Simulation summary

formula, space group, method, result
Cu1 Ni1 Pt2, Pmmm, r²SCAN, cell volume (4 atoms) 53.21 Å³
Ir1 Pd5 Zn2, Cmmm, PET-MAD-S 1.6 (machine-learned potential), cell volume (16 atoms) 228.6 Å³